monoclinic Br4 Cs1 Hg1 K1 in #11 was studied in r2SCAN+rVV10, where its calculated band-gap energy equals 2.73 eV.
monoclinic O6 Sb1 Sc1 Sr2 in #12 was studied in PBE0-1/3, where its calculated band-gap energy equals 7.51 eV.
Within r2SCANh, rhombohedral Ba1 S3 Sn1 in #167 is found to have a calculated band-gap energy of 0.86 eV.
Within HSE06, orthorhombic Au1 Ba2 Ga1 Te5 in #36 is found to have a calculated band-gap energy of 0.00 eV.
Ga3AlP2N2 in Cmm2 was studied in HSE06, where its calculated band-gap energy equals 0.45 eV.
Within mBJ, tetragonal Cs1 K1 Li4 Rb2 Te4 in #107 (+0.75% biaxial strain in the (001) plane) is found to have a calculated band-gap energy of 3.69 eV.
triclinic Co1 Ni2 O24 P6 Ti3 in #1 was studied in HSE06, where its calculated band-gap energy equals 2.43 eV.
Within HSE06+D3, orthorhombic F in #64 (at 3 GPa) is found to have a calculated band-gap energy of 6.35 eV.
Within HSE06, rhombohedral Cd2 Pb2 S3 Se1 in #166 is found to have a calculated band-gap energy of 1.18 eV.
trigonal As3 Ga1 In3 P1 in #156 (+0.75% biaxial strain in the (0001) plane) was studied in HSE06, where its calculated band-gap energy equals 0.54 eV.
orthorhombic Ag1 Ga1 S3 Zn1 in #20 was studied in HSE06, where its calculated band-gap energy equals 2.44 eV.
orthorhombic K3 Pa1 Se4 in #65 was studied in HSE06, where its calculated band-gap energy equals 2.24 eV.
Within r2SCAN+U, monoclinic Cs2Ni(SO4)2·6H2O in #14 is found to have a calculated band-gap energy of 4.98 eV.
Mo2Co5Rh in Amm2 was studied in HSE03, where its calculated band-gap energy equals 0.00 eV.
C7H5Cl2NO2 in P212121 was studied in HSE06, where its calculated band-gap energy equals 4.70 eV.
trigonal Bi1 S3 Si1 in #162 was studied in HSE06+D3, where its calculated band-gap energy equals 1.51 eV.
orthorhombic Ba3 O9 Ti2 Zr1 in #38 (+1% biaxial strain in the (001) plane) was studied in evGW0@r2SCAN, where its calculated band-gap energy equals 3.78 eV.
triclinic Al1 As8 Ca6 Ga3 in #1 was studied in HSE06, where its calculated band-gap energy equals 1.37 eV.
orthorhombic Gd2 O5 Zr1 in #63 was studied in HSE06, where its calculated band-gap energy equals 5.48 eV.
Within HSE06, Yb2ZnOsO6 in C2/m is found to have a calculated band-gap energy of 0.86 eV.
D022 NbPd3 in #139 (+1.8% shear strain between [110] and [001]) was studied in HSE06, where its calculated band-gap energy equals 0.00 eV.
Within PBEsol+DMFT, MgMnSi in P4/nmm (+1.2% uniaxial strain along [001]) is found to have a calculated band-gap energy of 0.00 eV.
Within r2SCAN, orthorhombic Ag1 O4 Pd1 Pt1 in #74 is found to have a calculated band-gap energy of 0.49 eV.
Within HSE06, rhombohedral Am1 B2 O6 Sc1 in #148 is found to have a calculated band-gap energy of 3.14 eV.
Within LDA, ferroelectric LiNbO3 in #161 is found to have a calculated band-gap energy of 3.50 eV. Measurements on it find an optical gap of 3.72 eV (single crystal, undoped).
PbSe in P63mc was studied in HSE06, where its calculated band-gap energy equals 0.45 eV. Experimentally, PbSe (phase not stated) has a band gap of 0.27 eV (300 K, at L point).
monoclinic Br1 I1 Rh2 S2 in #8 was studied in HSE06, where its calculated band-gap energy equals 1.57 eV.
Within MVS, rhombohedral Rb1 Sb1 Sn1 in #160 (on the lattice of RbSnAs) is found to have a calculated band-gap energy of 1.19 eV.
Within HSE06, Cs3TlIn2Br6 in C2/m is found to have a calculated band-gap energy of 3.27 eV.
Within HSE12s, monoclinic Au1 Ga1 O8 Se2 in #12 is found to have a calculated band-gap energy of 3.30 eV.
Within HSE06, Cs4Bi2O5 in Cm is found to have a calculated band-gap energy of 3.89 eV.
rhombohedral As1 Ga5 P3 Sb1 in #160 (on the lattice of In5P3AsSb) was studied in HSE06, where its calculated band-gap energy equals 0.00 eV.